First-principles data

Task: estimate the r2SCAN meta-GGA result for the (110) tetragonal AgInS₂ surface.
Answer: E_surf 0.45 J/m2

Task: estimate the r2SCAN meta-GGA result for CN₃Nb₃Ti [#160] (-1.5% (10-10) biaxial strain).
Answer: density of electronic states g(E) within roughly 0.2 eV on either side of the Fermi level 0.335 states/eV per atom, energy relative to the unstrained structure 9.044 meV per atom and average in-plane stress (tensile positive) -8.899 GPa